DFT results

| Crystal | Symmetry | Method | Result |
|---|---|---|---|
| monoclinic C<sub>8</sub>H<sub>20</sub>NiO<sub>4</sub>P<sub>2</sub>S<sub>4</sub> | P2<sub>1</sub>/c | r2SCAN+rVV10 shifted to the HSE06 gap | RI at 589 nm (32° from the c axis) 1.65; refractive index at 589 nm for light polarized along b 1.75; refractive index at 589 nm in a direction 17° from the a axis 1.81 |
| Cs2V5O13 | I4mm | r2SCAN+U shifted to the HSE06 gap | ordinary-ray index of refraction at a wavelength of 589 nm 2.08; index of refraction for c-polarized light (589 nm) 2.07 |
| orthorhombic AgCoF<sub>4</sub> | Cmmm | r2SCAN+U shifted to the HSE06 gap | refractive index n<sub>a</sub> at 589 nm 3.30; refractive index at 589 nm for light polarized along b 1.74; index of refraction for c-polarized light (589 nm) 2.02 |
| orthorhombic KAuS | Cmcm | r2SCAN+rVV10 shifted to the HSE06 gap | refractive index n<sub>a</sub> at 589 nm 2.06; refractive index at 589 nm for light polarized along b 2.37; index of refraction for c-polarized light (589 nm) 2.53 |
| SbOF3 | Cmcm | r2SCAN+rVV10 shifted to the HSE06 gap | refractive index n<sub>a</sub> at 589 nm 1.64; refractive index at 589 nm for light polarized along b 1.64; index of refraction for c-polarized light (589 nm) 1.65 |
| monoclinic Rb<sub>3</sub>Tb<sub>2</sub>YO<sub>6</sub> | C2/m | r2SCAN shifted to the HSE06 gap | n(589 nm, E ⊥ ab) 1.81; refractive index n<sub>a</sub> at 589 nm 1.88; refractive index at 589 nm for light polarized along b 1.88 |
| tetragonal Ba<sub>2</sub>Ca<sub>2</sub>OSe<sub>2</sub>F<sub>2</sub> | I4/mmm | r2SCAN shifted to the HSE06 gap | ordinary-ray index of refraction at a wavelength of 589 nm 2.06; index of refraction for c-polarized light (589 nm) 2.02 |
| monoclinic Y<sub>4</sub>N<sub>2</sub>S<sub>3</sub> | C2/c | r2SCAN shifted to the HSE06 gap | refractive index n<sub>a</sub> at 589 nm 2.57; refractive index at 589 nm for light polarized along b 2.61; n(589 nm, E ⊥ ab) 2.64 |
| orthorhombic BaMoF<sub>5</sub> | P2<sub>1</sub>2<sub>1</sub>2<sub>1</sub> | r2SCAN+U shifted to the HSE06 gap | refractive index n<sub>a</sub> at 589 nm 1.64; refractive index at 589 nm for light polarized along b 1.66; index of refraction for c-polarized light (589 nm) 1.66 |
| C4H2N2NiO5S | P21 | r2SCAN+rVV10 shifted to the HSE06 gap | refractive index at 589 nm for light polarized along b 1.85; refractive index (589 nm, nearly ⊥ bc plane) 1.87; RI at 589 nm (10° from the c axis) 2.02 |
| orthorhombic Rb<sub>2</sub>PtClF<sub>3</sub> | Amm2 | r2SCAN shifted to the HSE06 gap | refractive index n<sub>a</sub> at 589 nm 1.64; refractive index at 589 nm for light polarized along b 1.61; index of refraction for c-polarized light (589 nm) 1.69 |
| BaBi2B4O10 | P21/c | r2SCAN shifted to the HSE06 gap | index of refraction for c-polarized light (589 nm) 1.97; refractive index at 589 nm for light polarized along b 2.00; index of refraction for 589 nm light polarized perpendicular to the bc-plane 2.02 |
| Cs3Pr2SmTe6 | C2/m | r2SCAN+rVV10 shifted to the HSE06 gap | n(589 nm, E ⊥ ab) 2.63; refractive index at 589 nm for light polarized along b 2.90; refractive index n<sub>a</sub> at 589 nm 2.90 |
| monoclinic MnN<sub>2</sub>O<sub>2</sub> | P2<sub>1</sub>/m | r2SCAN+rVV10 shifted to the HSE06 gap | n(589 nm, E ⊥ ab) 1.75; refractive index at 589 nm for light polarized along b 2.00; refractive index n<sub>a</sub> at 589 nm 2.00 |
| tetragonal Ba<sub>3</sub>PbCl<sub>4</sub>F<sub>4</sub> | P4mm | r2SCAN shifted to the HSE06 gap with spin–orbit coupling | ordinary-ray index of refraction at a wavelength of 589 nm 1.84; index of refraction for c-polarized light (589 nm) 1.82 |
| tetragonal ZnIn<sub>2</sub>F<sub>4</sub> | I4/mmm | r2SCAN shifted to the HSE06 gap | ordinary-ray index of refraction at a wavelength of 589 nm 2.14; index of refraction for c-polarized light (589 nm) 2.11 |
| monoclinic Na<sub>2</sub>Hg<sub>2</sub>OsO<sub>6</sub> | C2/m | r2SCAN shifted to the HSE06 gap | refractive index at 589 nm for light polarized along b 2.10; refractive index (589 nm, nearly ⊥ bc plane) 2.24; RI at 589 nm (9° from the c axis) 2.74 |
| tetragonal Rb<sub>2</sub>Ca<sub>2</sub>BiP | P4mm | r2SCAN+rVV10 shifted to the HSE06 gap | ordinary-ray index of refraction at a wavelength of 589 nm 2.91; index of refraction for c-polarized light (589 nm) 3.03 |
| orthorhombic BaSm<sub>2</sub>O<sub>4</sub> | Pnma | r2SCAN shifted to the HSE06 gap | refractive index n<sub>a</sub> at 589 nm 2.00; refractive index at 589 nm for light polarized along b 2.03; index of refraction for c-polarized light (589 nm) 2.01 |
| tetragonal RbHgI | P4/nmm | r2SCAN+rVV10 shifted to the HSE06 gap | ordinary-ray index of refraction at a wavelength of 589 nm 2.38; index of refraction for c-polarized light (589 nm) 2.25 |
| tetragonal NiGaCrO<sub>4</sub> | P4<sub>1</sub>22 | r2SCAN+U shifted to the HSE06 gap | ordinary-ray index of refraction at a wavelength of 589 nm 2.08; index of refraction for c-polarized light (589 nm) 2.07 |